Simulation summary

compound  symmetry  method  result
Ti  Im-3m  DFT (LDA)  unit cell volume (2 atoms) 31.75 Å³; volume per atom 15.87 Å³
InSbSTe₂  R3m, #160  PBE+D3(BJ)  cell volume (hexagonal axes, Z = 3) 423.9 Å³
BaMgAsBr  P4/nmm, #129  PET-OMAD-S (machine-learned potential)  unit cell volume (Z = 2) 228.0 Å³
Ni2CoBr6  C2/m  r²SCAN+U+rVV10  cell volume 432.2 Å³; number of formula units Z 2; volume per atom 24.01 Å³
FeCo₃GeSi₃  R3, #146  DFT-PBE  conventional cell volume (hexagonal axes) 271.9 Å³; number of atoms in the cell 24
Cs₂Bi₂O₅  P1, #1  MACE-MPA-0+D3(BJ) (machine-learned potential)  unit cell volume 203.3 Å³; number of atoms in the cell 9
Ni₃RhGe₂  Pmc2₁, #26  DFT (r2SCAN)  unit cell volume 148.2 Å³; number of atoms in the cell 12; volume per atom 12.35 Å³
Ru₃CuAl₂  P3m1, #156  DFT-PBEsol  conventional cell volume 81.67 Å³; number of formula units Z 1